compound & method & result \\
\hline
TaB(111) [Cmcm] on a CaMg$_2$Bi$_2$(10$\bar{1}$1) [P$\bar{3}$m1] substrate & r²SCAN+rVV10 & shortest interatomic distance across the interface 2.23 Å \\
Ti(10$\bar{1}$0) [P6$_3$/mmc] on a HgCdTe$_2$(001) [P$\bar{4}$m2] [zincblende (100)] substrate & r²SCAN+rVV10 & shortest interatomic distance across the interface 2.75 Å; interface dipole barrier -0.570 eV \\
ThRh$_3$(100) [Pm$\bar{3}$m] on a SrO(100) [Fm$\bar{3}$m] substrate & r²SCAN+rVV10 & shortest interatomic distance across the interface 2.20 Å; interface dipole barrier 2.61 eV \\
P-3m1 Ag2F(01-11) on Fm-3m NaCl(100) & r²SCAN+rVV10 & shortest interatomic distance across the interface 2.23 Å; interface dipole barrier 0.665 eV \\
Fm-3m LaSb(100) on R-3m BaSiF6(11-20) & r²SCAN+rVV10 & shortest interatomic distance across the interface 2.66 Å; interface dipole barrier 0.42 eV \\
TiSe(10$\bar{1}$0) [P6$_3$/mmc] on a CaF$_2$(111) [Fm$\bar{3}$m] substrate & r²SCAN+rVV10 & shortest interatomic distance across the interface 2.01 Å; interface dipole barrier 1.29 eV \\
ZrRh$_3$(111) [Pm$\bar{3}$m] on a Ta$_2$O$_5$(100) [C2/c] substrate & r²SCAN+rVV10 & shortest interatomic distance across the interface 2.08 Å; interface dipole barrier -0.67 eV \\
P63/mmc WB2(0001) on Fd-3m Mg2GeO4(111) & r²SCAN+rVV10 & shortest interatomic distance across the interface 2.03 Å; interface dipole barrier -1.01 eV \\